r2SCAN shifted to the HSE06 gap gives Zn<sub>2</sub>Ga<sub>2</sub>O<sub>5</sub> (R3m, No. 160) a direct optical absorption onset E<sub>onset</sub> at 1 μm⁻¹ of 3.06 eV, a calculated absorption onset energy minus bandgap of 0.05 eV, a direct optical absorption onset E<sub>onset</sub> at 10 μm⁻¹ of 4.65 eV, an α<sub>dir</sub>(589 nm) of 0.00 per μm and an ideal solar cell efficiency η (thickness L = 0.5 μm, direct absorption) of 3.7 %.
r2SCAN+SOC gives an I-on-S substitution (next to 2 Mo and 1 V) in a sheet of MoVS<sub>4</sub> (1 in 24) (remark: doubtful) a vacuum work function of 5.71 eV.
DFT (r2SCAN) predicts that Ti<sub>2</sub>Ni<sub>2</sub>PdPtAl<sub>2</sub> (P-4m2, No. 115) has an occupation n_3d per Ti atom of 2.8, a DOS-weighted average of E − E<sub>F</sub> over occupied Ti 3d states of -2.67 eV, an occupation n_3d per Ni atom of 8.9, a DOS-weighted average of E − E<sub>F</sub> over occupied Ni 3d states of -2.06 eV, an occupation n_4d per Pd atom of 9.2 and a DOS-weighted average of E − E<sub>F</sub> over occupied Pd 4d states of -4.37 eV.
DFT (r2SCAN) predicts that CaSc2O4 (Cmcm) (at 600 K) has a κ<sub>L</sub> of 5.2 W/(m·K), a monoisotopic lattice thermal conductivity of 5.3 W/(m·K), a polycrystalline lattice thermal conductivity (100 nm grain size) of 4.4 W/(m·K), a lattice thermal diffusivity (D<sub>lat</sub>) of 1.6 mm²/s, an isochoric volumetric heat capacity of 3.28 MJ/(m³ K) and a heat-capacity-weighted anharmonic linewidth (% of frequency) of 3.7.
r2SCAN+rVV10 gives EuCu<sub>8</sub>Cd<sub>3</sub>Ge<sub>4</sub>Te<sub>4</sub>Se<sub>12</sub> (Pm, No. 6) a V/N of 24.3 Å³/atom.
DFT (r2SCAN) predicts that SrRh6Ge4 (P-6m2) has a net magnetization of 0.00 μ_B/atom.
DFT-PBEsol predicts that Mn<sub>2</sub>TiS<sub>4</sub> (Cm, No. 8) has a D(E) averaged from about 0.2 eV below to about 0.2 eV above E<sub>F</sub> of 0.692 states/eV per atom, a spin polarisation near the Fermi level of -20.85 % and a largest on-site spin moment of 1.541 Bohr magnetons.
DFT (r2SCAN) predicts that Ca<sub>4</sub>RhAu (P4/mmm, No. 123) has an orbital-resolved DOS at E<sub>F</sub> for Ca 3d (eV⁻¹ per Ca atom) of 0.23, an orbital-resolved DOS at E<sub>F</sub> for Rh 4d (eV⁻¹ per Rh atom) of 0.13 and an orbital-resolved DOS at E<sub>F</sub> for Au 5d (eV⁻¹ per Au atom) of 0.013.